Simulation summary

Calculations on Ni(IO$_{3}$)$_{2}$·4H$_{2}$O [No. 14] with r2SCAN+rVV10 yield an electrons per atom (filled shells, Ni 3d) of 8.2, a band centre from the valence band top (filled shells, Ni 3d) of -1.15 eV, an electrons per atom (filled shells, H 1s) of 0.4, a band centre from the valence band top (filled shells, H 1s) of -7.85 eV, an electrons per atom (filled shells, I 5p) of 2.2 and a band centre from the valence band top (filled shells, I 5p) of -5.85 eV.
With r2SCAN, we obtain for Nb2CP [P63/mmc] a plasma energy of 5.1 eV, a root mean square Fermi speed of 0.64 ×10⁶ m/s, a states of both spins at Fermi level of 0.33 per eV per atom, an electron phonon coupling lambda of 0.46, a transport electron phonon coupling of 0.48 and a phonon energy below which half of the transport coupling lies of 26 meV.